First-principles data

IrZn (P6_3/mmc, hexagonal) was studied in r2SCAN, where its crystallographic density D_x equals 15.43 g/cm^3, its E_coh equals 4.50 eV/atom and its DOS at E_F equals 0.38 per eV per atom.
Within r2SCAN, La6Y3Ni6H (R-3, rhombohedral) (spin polarization neglected) is found to have a crystallographic density D_x of 6.51 g/cm^3, an E_coh of 4.42 eV/atom and a DOS at E_F of 0.79 per eV per atom.
Ba2OBr2 (Ibam, orthorhombic) was studied in r2SCAN, where its crystallographic density D_x equals 4.70 g/cm^3, its formation energy ΔE_cp relative to the most competing phases equals -37 meV atom⁻¹ and its E_coh equals 4.64 eV/atom.
Within r2SCAN+rVV10, Bi2MnO3F3 (Pc, monoclinic) is found to have a crystallographic density D_x of 8.02 g/cm^3 and an E_coh of 4.35 eV/atom.
(H3O)PbI3 (R3c, rhombohedral) was studied in r2SCAN, where its crystallographic density D_x equals 4.42 g/cm^3, its formation energy ΔE_cp relative to the most competing phases equals 20 meV atom⁻¹ and its E_coh equals 2.75 eV/atom.
Within PBE, Hg3Ga2S2Cl8 (P-3m1, trigonal) is found to have a crystallographic density D_x of 3.57 g/cm^3, a formation energy ΔE_cp relative to the most competing phases of -33 meV atom⁻¹ and an E_coh of 2.41 eV/atom.
W2IrB6 (Cmcm, orthorhombic) was studied in PBE, where its crystallographic density D_x equals 12.20 g/cm^3, its E_coh equals 7.18 eV/atom and its DOS at E_F equals 0.18 per eV per atom.
YMo2 (Fd-3m) was studied in PBE, where its crystallographic density D_x equals 7.82 g/cm^3, its formation energy ΔE_cp relative to the most competing phases equals 108 meV atom⁻¹, its E_coh equals 5.49 eV/atom and its DOS at E_F equals 1.05 per eV per atom.
Within r2SCAN, Sr2CdAs2 (Cmc21) is found to have a crystallographic density D_x of 5.01 g/cm^3, a formation energy ΔE_cp relative to the most competing phases of -77 meV atom⁻¹ and an E_coh of 3.23 eV/atom.
Within r2SCAN+rVV10, NaAsS2 (P21/c) is found to have a crystallographic density D_x of 2.94 g/cm^3, a formation energy ΔE_cp relative to the most competing phases of 6 meV atom⁻¹ and an E_coh of 3.30 eV/atom. As measured, it has a density of 2.86 g/cm³ (monoclinic, directly measured density).
Within r2SCAN, Gd2Pd2O5 (P4_2/m, tetragonal) is found to have a crystallographic density D_x of 8.74 g/cm^3, a formation energy ΔE_cp relative to the most competing phases of -26 meV atom⁻¹ and an E_coh of 5.75 eV/atom.
GeOF2 (C2/c, monoclinic) was studied in rev-vdW-DF2, where its crystallographic density D_x equals 4.85 g/cm^3.
Within r2SCAN+rVV10, NaNi3O6Br (P3, trigonal) is found to have a crystallographic density D_x of 4.17 g/cm^3 and an E_coh of 4.18 eV/atom.
Tl4Ca2O3 (P-3m1, trigonal) was studied in r2SCAN, where its crystallographic density D_x equals 8.29 g/cm^3, its formation energy ΔE_cp relative to the most competing phases equals 36 meV atom⁻¹, its E_coh equals 3.96 eV/atom and its DOS at E_F equals 0.22 per eV per atom.
Within PBE, Pt5Ga3 (Cmmm) is found to have a crystallographic density D_x of 16.07 g/cm^3, a formation energy ΔE_cp relative to the most competing phases of 8 meV atom⁻¹, an E_coh of 4.99 eV/atom and a DOS at E_F of 0.35 per eV per atom.
NaCaAu2Si2 (P-6m2, hexagonal) (spin polarization neglected) was studied in r2SCAN, where its crystallographic density D_x equals 7.36 g/cm^3, its E_coh equals 3.72 eV/atom and its DOS at E_F equals 0.20 per eV per atom.
Within r2SCAN+rVV10, BiTeCl (P63mc) is found to have a crystallographic density D_x of 6.24 g/cm^3 and an E_coh of 2.84 eV/atom.
Rb7V2F11 (I4/mmm) was studied in r2SCAN+U, where its crystallographic density D_x equals 3.97 g/cm^3 and its formation energy ΔE_cp relative to the most competing phases equals 11 meV atom⁻¹.
Within r2SCAN, MgTiPt2As2 (R3m, rhombohedral) is found to have a crystallographic density D_x of 9.34 g/cm^3, a formation energy ΔE_cp relative to the most competing phases of 27 meV atom⁻¹, an E_coh of 4.75 eV/atom and a DOS at E_F of 0.12 per eV per atom.
K3ScBi2 (Ibam, orthorhombic) was studied in r2SCAN+rVV10, where its crystallographic density D_x equals 3.93 g/cm^3, its formation energy ΔE_cp relative to the most competing phases equals -30 meV atom⁻¹ and its E_coh equals 2.67 eV/atom.
Within PBEsol, CeThPoO6 (Imm2, orthorhombic) is found to have a crystallographic density D_x of 9.17 g/cm^3.
GeSb2Se3S (R3m, rhombohedral) was studied in r2SCAN+rVV10, where its crystallographic density D_x equals 5.56 g/cm^3, its formation energy ΔE_cp relative to the most competing phases equals 59 meV atom⁻¹ and its E_coh equals 3.21 eV/atom.
GeI2 (P6_3/mmc, hexagonal) was studied in r2SCAN+D4, where its crystallographic density D_x equals 5.00 g/cm^3 and its formation energy ΔE_cp relative to the most competing phases equals 130 meV atom⁻¹.
Within r2SCAN+D4, GeSb2Te4 (R3m, rhombohedral) is found to have a crystallographic density D_x of 6.22 g/cm^3 and a formation energy ΔE_cp relative to the most competing phases of 15 meV atom⁻¹. In experiments on GeSb2Te4 (stable, layered, R-3m), the density is 6.467 g/cm³ (calculated from lattice parameters).